Formula	Space group	Functional	Average surface energy γ_avg of the Wulff particle [J m⁻²]	Percentage of total facet area from the dominant form in the equilibrium morphology [%]	Flatness of the minimum-surface-energy crystal shape	Crystal elongation from the Wulff construction	Sphericity of the equilibrium crystal shape	Energy of formation for a particle 5 nanometres in size [eV/atom]
tetragonal MgIn8	I4/mmm	LDA	0.52	39	1	1.02	0.96	0.071